Calculated properties

Q: What does r2SCAN+rVV10 give for Tl3ScSb2S6 (C2/m)?
A: The electron occupation of the 5p subshell per antimony atom is 2.2, the electron occupation of the 3p subshell per sulfur atom is 4.7 and the S 3p-band center vs. VBM (occupied states) is -2.79 eV.

Task: estimate the r2SCAN result for VNi2P3 (Pmc21).
Answer: principal EFG component V$_{zz}$ at the V site 1.12 ×10²¹ V/m², V quadrupolar asymmetry parameter η$_{Q}$ 0.58, magnitude of C$_{Q}$(V) 1.41 MHz and V NQR frequency ν$_{NQR}$ (highest line) 0.292 MHz

Task: estimate the r2SCAN+U+rVV10 shifted to the HSE06 gap result for TiH$_{2}$Cl$_{3}$ (P6$_{3}$/mmc, #194).
Answer: refractive index n (λ → ∞) 1.82, optical dielectric constant 3.31, refractive index at 589 nm 1.88, birefringence in the long-wavelength limit 0.187, optical birefringence at 589 nm 0.224 and E$_{onset}$ (direct absorption, α = 1/μm) 4.00 eV

Q: What does r2SCAN give for the vacancy-C pair ($\mathrm{v_{N}}$–$\mathrm{C_{Si}}$) in β-trisilicon tetranitride (remark: C_Si–v_N(-3) can rearrange into a lower defect; C_Si–v_N can rearrange into a lower defect)?
A: The ε(2-/3-) − E$_{v}$ is 4.25 eV.

Task: estimate the r2SCAN result for VIr (Cmmm, #65).
Answer: real part of the relative permittivity at 633 nm 12 and imaginary permittivity ε″ at 633 nm 39

Q: What does r2SCANh give for Na$_{2}$LiSbS$_{4}$ (I$\bar{4}$, #82) (in the Na$_{2}$LiSbSe$_{4}$ lattice)?
A: The computed minimum direct band gap is 3.172 eV.

Q: What does r2SCAN+rVV10 shifted to the HSE06 gap give for C3H6N6O (P21/c)?
A: The refractive index n (λ → ∞) is 1.70, the optical dielectric constant is 2.90, the refractive index at 589 nm is 1.74, the birefringence in the long-wavelength limit is 0.238, the optical birefringence at 589 nm is 0.268 and the V$_{d}$ is 27.

Task: estimate the r2SCAN result for Sc2Pt (Pnma).
Answer: enthalpy of formation -1.05 eV per atom